Computed values

| Crystal | Space group | Functional | Result |
|---|---|---|---|
| Ag4SiS4 | C2, #5 | r²SCAN | electron density-of-states effective mass 0.32 mₑ; effective density of states in the conduction band at room temperature 4.5e+18 cm⁻³; energy offset of the second conduction band from the first 1.78 eV; valence-band hole effective mass 1.5 mₑ; mdh* 4.4 mₑ; valence band effective density of states Nv at room temperature 2.3e+20 cm⁻³ |
| Li2Ca2Si5O13 | P-1 | r²SCAN | electron density-of-states effective mass 0.53 mₑ; effective density of states in the conduction band at room temperature 9.8e+18 cm⁻³; energy offset of the second conduction band from the first 1.10 eV; valence-band hole effective mass 30 mₑ; mdh* 14 mₑ; valence band effective density of states Nv at room temperature 1.3e+21 cm⁻³ |
| lanthanum(III) molybdate (La2Mo3O12) | C2/c, #15 | r²SCAN | electron density-of-states effective mass 7.9 mₑ; effective density of states in the conduction band at room temperature 5.6e+20 cm⁻³; energy offset of the second conduction band from the first 0.00 eV; valence-band hole effective mass 8.7 mₑ; mdh* 11 mₑ; valence band effective density of states Nv at room temperature 9e+20 cm⁻³ |
| RbK2H3 | P-3m1, #164 | r²SCAN | electron density-of-states effective mass 1.2 mₑ; effective density of states in the conduction band at room temperature 3.2e+19 cm⁻³; energy offset of the second conduction band from the first 1.16 eV; valence-band hole effective mass 1.6 mₑ; mdh* 5.1 mₑ; valence band effective density of states Nv at room temperature 2.9e+20 cm⁻³ |
| palladium dioxide (PdO2) | P-3m1, #164 | r2SCAN+rVV10 | electron density-of-states effective mass 2.7 mₑ; effective density of states in the conduction band at room temperature 1.1e+20 cm⁻³; energy offset of the second conduction band from the first 1.13 eV; valence-band hole effective mass 3.3 mₑ; mdh* 10 mₑ; valence band effective density of states Nv at room temperature 7.9e+20 cm⁻³ |
| K2GeBr4 | Fdd2, #43 | r2SCAN+rVV10 | electron density-of-states effective mass 2.6 mₑ; effective density of states in the conduction band at room temperature 1e+20 cm⁻³; energy offset of the second conduction band from the first 0.00 eV; valence-band hole effective mass 9.2 mₑ; mdh* 13 mₑ; valence band effective density of states Nv at room temperature 1.1e+21 cm⁻³ |
| Na6WP4 | P6_3mc, #186 | r²SCAN | electron density-of-states effective mass 6.4 mₑ; effective density of states in the conduction band at room temperature 4.1e+20 cm⁻³; energy offset of the second conduction band from the first 0.00 eV; valence-band hole effective mass 2.4 mₑ; mdh* 6.8 mₑ; valence band effective density of states Nv at room temperature 4.5e+20 cm⁻³ |
| C12H8O14Sr2 | P-1, #2 | r2SCAN+rVV10 | electron density-of-states effective mass 8.9 mₑ; effective density of states in the conduction band at room temperature 6.7e+20 cm⁻³; energy offset of the second conduction band from the first 1.04 eV; valence-band hole effective mass 2.6 mₑ; mdh* 3.1 mₑ; valence band effective density of states Nv at room temperature 1.3e+20 cm⁻³ |
| C12H15ClN4O7 | P-1 | r2SCAN+rVV10 | electron density-of-states effective mass 6.6 mₑ; effective density of states in the conduction band at room temperature 4.3e+20 cm⁻³; energy offset of the second conduction band from the first 0.08 eV; valence-band hole effective mass 27 mₑ; mdh* 13 mₑ; valence band effective density of states Nv at room temperature 1.2e+21 cm⁻³ |
| C20H24N6NiO4 | P-1, #2 | r2SCAN+rVV10 | electron density-of-states effective mass 11 mₑ; effective density of states in the conduction band at room temperature 8.9e+20 cm⁻³; energy offset of the second conduction band from the first 0.41 eV; valence-band hole effective mass 39 mₑ; mdh* 18 mₑ; valence band effective density of states Nv at room temperature 1.9e+21 cm⁻³ |
| CsNa3Li12Ge4O16 | I4/m, #87 | r²SCAN | electron density-of-states effective mass 0.50 mₑ; effective density of states in the conduction band at room temperature 9e+18 cm⁻³; energy offset of the second conduction band from the first 1.51 eV; valence-band hole effective mass 4.4 mₑ; mdh* 5.6 mₑ; valence band effective density of states Nv at room temperature 3.3e+20 cm⁻³ |
| Rb2PdIBr3 | Amm2 | r2SCAN+rVV10 | electron density-of-states effective mass 1.2 mₑ; effective density of states in the conduction band at room temperature 3.3e+19 cm⁻³; energy offset of the second conduction band from the first 3.93 eV; valence-band hole effective mass 2.9 mₑ; mdh* 5.7 mₑ; valence band effective density of states Nv at room temperature 3.4e+20 cm⁻³ |
| barium nickel tantalate (Ba3NiTa2O9) | P-3m1, #164 | r2SCAN+U | electron density-of-states effective mass 1.2 mₑ; effective density of states in the conduction band at room temperature 3.1e+19 cm⁻³; energy separation to the next conduction band of the same spin 0.10 eV; valence-band hole effective mass 1.3 mₑ; mdh* 4.1 mₑ; valence band effective density of states Nv at room temperature 2.1e+20 cm⁻³ |
| Pb3SeS2 | C2/c, #15 | r2SCAN+rVV10 | electron density-of-states effective mass 0.37 mₑ; effective density of states in the conduction band at room temperature 5.8e+18 cm⁻³; energy offset of the second conduction band from the first 1.00 eV; valence-band hole effective mass 0.16 mₑ; mdh* 0.34 mₑ; valence band effective density of states Nv at room temperature 5e+18 cm⁻³ |
| SrYAuTe2S | Cmcm, #63 | r2SCAN+rVV10 | electron density-of-states effective mass 0.82 mₑ; effective density of states in the conduction band at room temperature 1.9e+19 cm⁻³; energy offset of the second conduction band from the first 0.18 eV; valence-band hole effective mass 0.39 mₑ; mdh* 0.53 mₑ; valence band effective density of states Nv at room temperature 9.8e+18 cm⁻³ |
| CsNaTcI6 | P312, #149 | r2SCAN+rVV10 | electron density-of-states effective mass 9.1 mₑ; effective density of states in the conduction band at room temperature 6.8e+20 cm⁻³; energy separation to the next conduction band of the same spin 0.00 eV; valence-band hole effective mass 13 mₑ; mdh* 9.9 mₑ; valence band effective density of states Nv at room temperature 7.8e+20 cm⁻³ |
| Ag2GeBr4 | Fdd2 | r2SCAN+rVV10 | electron density-of-states effective mass 0.66 mₑ; effective density of states in the conduction band at room temperature 1.3e+19 cm⁻³; energy offset of the second conduction band from the first 0.26 eV; valence-band hole effective mass 1.9 mₑ; mdh* 2.8 mₑ; valence band effective density of states Nv at room temperature 1.2e+20 cm⁻³ |
| Ba4AsH5 | C2/m | r2SCAN+rVV10 | electron density-of-states effective mass 1.5 mₑ; effective density of states in the conduction band at room temperature 4.5e+19 cm⁻³; energy offset of the second conduction band from the first 0.19 eV; valence-band hole effective mass 1.9 mₑ; mdh* 4.6 mₑ; valence band effective density of states Nv at room temperature 2.5e+20 cm⁻³ |
| K2Cu2US4 | C2/m, #12 | r²SCAN | electron density-of-states effective mass 11 mₑ; effective density of states in the conduction band at room temperature 9.7e+20 cm⁻³; energy separation to the next conduction band of the same spin 0.15 eV; valence-band hole effective mass 1.9 mₑ; mdh* 5.3 mₑ; valence band effective density of states Nv at room temperature 3e+20 cm⁻³ |
| Dion–Jacobson layered perovskite CsBa2Nb3O10 | - | r²SCAN | electron density-of-states effective mass 0.88 mₑ; effective density of states in the conduction band at room temperature 2.1e+19 cm⁻³; energy offset of the second conduction band from the first 0.53 eV; valence-band hole effective mass 2.0 mₑ; mdh* 3.6 mₑ; valence band effective density of states Nv at room temperature 1.7e+20 cm⁻³ |
| Sr2ZnBiSb | Cmc2_1, #36 | r2SCAN+rVV10 | electron density-of-states effective mass 0.11 mₑ; effective density of states in the conduction band at room temperature 9.5e+17 cm⁻³; energy offset of the second conduction band from the first 0.59 eV; valence-band hole effective mass 0.42 mₑ; mdh* 0.62 mₑ; valence band effective density of states Nv at room temperature 1.2e+19 cm⁻³ |
| PdCrO4 | C2/c, #15 | r²SCAN | electron density-of-states effective mass 11 mₑ; effective density of states in the conduction band at room temperature 8.8e+20 cm⁻³; energy offset of the second conduction band from the first 0.00 eV; valence-band hole effective mass 2.0 mₑ; mdh* 8.2 mₑ; valence band effective density of states Nv at room temperature 5.9e+20 cm⁻³ |
| C17H16N4 | Pc, #7 | r2SCAN+rVV10 | electron density-of-states effective mass 4.4 mₑ; effective density of states in the conduction band at room temperature 2.3e+20 cm⁻³; energy offset of the second conduction band from the first 0.10 eV; valence-band hole effective mass 9.8 mₑ; mdh* 6.4 mₑ; valence band effective density of states Nv at room temperature 4.1e+20 cm⁻³ |
| C14H15BrClN3O3 | P-1 | r2SCAN+rVV10 | electron density-of-states effective mass 7.1 mₑ; effective density of states in the conduction band at room temperature 4.8e+20 cm⁻³; energy offset of the second conduction band from the first 0.36 eV; valence-band hole effective mass 4.4 mₑ; mdh* 5.6 mₑ; valence band effective density of states Nv at room temperature 3.3e+20 cm⁻³ |
| Ca7SnN6 | Ibam | r²SCAN | electron density-of-states effective mass 0.31 mₑ; effective density of states in the conduction band at room temperature 4.4e+18 cm⁻³; energy offset of the second conduction band from the first 1.33 eV; valence-band hole effective mass 3.5 mₑ; mdh* 6.5 mₑ; valence band effective density of states Nv at room temperature 4.2e+20 cm⁻³ |
| Fe2Ti3P6O24Te | P1 | r2SCAN+U | electron density-of-states effective mass 12 mₑ; effective density of states in the conduction band at room temperature 1.1e+21 cm⁻³; energy separation to the next conduction band of the same spin 0.13 eV; energy of the opposite-spin conduction band minimum above the CBM 0.16 eV; mdh* 16 mₑ; valence band effective density of states Nv at room temperature 1.5e+21 cm⁻³ |
| Ba6ZnMn2Cl6F12 | P-3, #147 | r2SCAN+U | electron density-of-states effective mass 0.60 mₑ; effective density of states in the conduction band at room temperature 1.2e+19 cm⁻³; energy separation to the next conduction band of the same spin 1.42 eV; energy of the opposite-spin conduction band minimum above the CBM 0.09 eV; valence-band hole effective mass 23 mₑ; mdh* 13 mₑ |
| C18H8S6 | P2_1/c, #14 | r2SCAN+rVV10 | electron density-of-states effective mass 4.1 mₑ; effective density of states in the conduction band at room temperature 2.1e+20 cm⁻³; energy offset of the second conduction band from the first 0.00 eV; valence-band hole effective mass 6.9 mₑ; mdh* 11 mₑ; valence band effective density of states Nv at room temperature 8.7e+20 cm⁻³ |
| ZnMnSn2O6 | R3, #146 | r2SCAN+U | electron density-of-states effective mass 0.26 mₑ; effective density of states in the conduction band at room temperature 3.2e+18 cm⁻³; energy separation to the next conduction band of the same spin 3.00 eV; valence-band hole effective mass 8.6 mₑ; mdh* 8.6 mₑ; valence band effective density of states Nv at room temperature 6.3e+20 cm⁻³ |
| MgFeF4 | Cmmm, #65 | r2SCAN+U | electron density-of-states effective mass 2.3 mₑ; effective density of states in the conduction band at room temperature 8.6e+19 cm⁻³; energy separation to the next conduction band of the same spin 0.17 eV; valence-band hole effective mass 13 mₑ; mdh* 18 mₑ; valence band effective density of states Nv at room temperature 2e+21 cm⁻³ |
| neptunium trichloride (NpCl3) | P6_3/m, #176 | r2SCAN+rVV10 | electron density-of-states effective mass 37 mₑ; effective density of states in the conduction band at room temperature 5.8e+21 cm⁻³; energy separation to the next conduction band of the same spin 0.00 eV; mdh* 36 mₑ; valence band effective density of states Nv at room temperature 5.4e+21 cm⁻³; separation of the two highest valence bands in the VBM spin channel 0.00 eV |
| Ag3SeF | P2_1/c, #14 | r²SCAN | electron density-of-states effective mass 0.19 mₑ; effective density of states in the conduction band at room temperature 2.1e+18 cm⁻³; energy offset of the second conduction band from the first 1.28 eV; valence-band hole effective mass 1.4 mₑ; mdh* 3.6 mₑ; valence band effective density of states Nv at room temperature 1.7e+20 cm⁻³ |